compound; space group; method; formation energy per atom [eV/atom]
IrKS2; R3m, no. 160; RPA@r2SCAN; -0.9